Simulation summary

Q: What does r2SCAN give for Sc5MgCu4 [P4/m]?
A: The mean E<sub>vac</sub> for a set of vacancies is 1.19 eV.

Task: estimate the r2SCAN result for Mo<sub>3</sub>W<sub>13</sub> [Amm2].
Answer: mean E<sub>vac</sub> for a set of vacancies 3.47 eV

Q: What does r2SCAN give for MgSr [Pm-3m]?
A: The mean E<sub>vac</sub> for a set of vacancies is 0.94 eV.

Q: What does r2SCAN give for Bi<sub>2</sub>ZnCa [I4/mmm]?
A: The mean E<sub>vac</sub> for a set of vacancies is 0.42 eV.

Task: estimate the r2SCAN result for Al<sub>8</sub>Cu<sub>4</sub>Y [I4/mmm].
Answer: mean E<sub>vac</sub> for a set of vacancies 0.54 eV